r2SCAN meta-GGA run on AmSrO4 in Pbcm finished: field gradient Vzz (Sr) = 2.39 ×10²¹ V/m², field gradient's asymmetry (Sr) = 0.78, quadrupole coupling size (Sr) = 17.6 MHz, highest NQR line (Sr) = 2.78 MHz
r2SCAN meta-GGA run on RuTiP in P-62m finished: field gradient Vzz (Ti) = -2.17 ×10²¹ V/m², field gradient's asymmetry (Ti) = 0.53, quadrupole coupling size (Ti) = 13.0 MHz, highest NQR line (Ti) = 2.70 MHz, field gradient Vzz (Ru) = -2.72 ×10²¹ V/m², field gradient's asymmetry (Ru) = 0.69